DFT results

Within r2SCAN, Ba5Pt2In (space group Immm, No. 71) is found to have a T_vis of a 10 nm film of 56 %, a spectral extent of optical hyperbolicity of 0.00 eV and a ⟨ε2^inter⟩ (800–2500 nm) of 26.
K6InS4 (space group P63mc, No. 186) was studied in r²SCAN+rVV10, where its T_vis of a 10 nm film equals 94 %, its spectral extent of optical hyperbolicity equals 0.14 eV and its ⟨ε2^inter⟩ (800–2500 nm) equals 4.4.
Within r2SCAN, SmRh2Si2 (space group I4/mmm, No. 139) is found to have a T_vis of a 10 nm film of 32 %, a spectral extent of optical hyperbolicity of 0.00 eV and a ⟨ε2^inter⟩ (800–2500 nm) of 32.
Within r2SCAN, Y4ScS5 (space group I4/mmm, No. 139) is found to have a T_vis of a 10 nm film of 77 %, a spectral extent of optical hyperbolicity of 0.00 eV and a ⟨ε2^inter⟩ (800–2500 nm) of 3.1.
ordered Hf0.25Ti0.75N (space group Cmmm, No. 65) was studied in r2SCAN, where its T_vis of a 10 nm film equals 70 %, its spectral extent of optical hyperbolicity equals 0.00 eV and its ⟨ε2^inter⟩ (800–2500 nm) equals 8.9.
Within r2SCAN, Sr3Cu2O7 (space group I4/mmm) is found to have a T_vis of a 10 nm film of 59 %, a spectral extent of optical hyperbolicity of 0.46 eV and a ⟨ε2^inter⟩ (800–2500 nm) of 13.
CaZr5N6 (space group C2/m, No. 12) was studied in r2SCAN, where its T_vis of a 10 nm film equals 81 %, its spectral extent of optical hyperbolicity equals 0.00 eV and its ⟨ε2^inter⟩ (800–2500 nm) equals 25.
ZnC (space group P-3m1, No. 164) was studied in r²SCAN+rVV10, where its T_vis of a 10 nm film equals 56 %, its spectral extent of optical hyperbolicity equals 1.22 eV and its ⟨ε2^inter⟩ (800–2500 nm) equals 11.
Within r2SCAN, YZr4N6 (space group Cmcm) is found to have a T_vis of a 10 nm film of 83 %, a spectral extent of optical hyperbolicity of 0.40 eV and a ⟨ε2^inter⟩ (800–2500 nm) of 8.8.
Within r²SCAN+rVV10, Cs2CaInSb2 (space group Ibam) is found to have a T_vis of a 10 nm film of 49 %, a spectral extent of optical hyperbolicity of 0.40 eV and a ⟨ε2^inter⟩ (800–2500 nm) of 3.9.
Within r2SCAN, ordered Y3PTe0.5S1.5 (space group C2/m, No. 12) is found to have a T_vis of a 10 nm film of 78 %, a spectral extent of optical hyperbolicity of 0.00 eV and a ⟨ε2^inter⟩ (800–2500 nm) of 20.
PdSe (space group R3m, No. 160) was studied in r2SCAN, where its T_vis of a 10 nm film equals 27 %, its spectral extent of optical hyperbolicity equals 0.00 eV and its ⟨ε2^inter⟩ (800–2500 nm) equals 34.